crystal & space group & theory & result \\
\hline
hexagonal BaPt3Ge2 & P6/mmm, no. 191 & GGA-PBEsol & volume of the conventional unit cell 115.5 Å³; number of atoms in the cell 6 \\
rhombohedral Zn2TeSe & R3m, no. 160 & r2SCAN+rVV10 & unit cell volume (hexagonal axes) 303.0 Å³; number of atoms in the cell 12 \\